First-principles data

DFT (r2SCAN) gives K2Tl3InI6 (space group C2) a unit-cell volume of 1055 Å³ and a number of formula units Z of 2.
MACE-MPA-0 (machine-learned potential) gives ZnLuPO (space group R-3m) a unit-cell volume (hexagonal axes) of 384.3 Å³ and a number of atoms in the cell of 24.
SevenNet-l3i5 (machine-learned potential) predicts that IrFeTi2 (space group P4/mmm) has a unit-cell volume (Z = 1) of 56.31 Å³.
r2SCAN+rVV10 gives ScZr2ICl6 (space group P312) a unit-cell volume (20 atoms) of 532.6 Å³.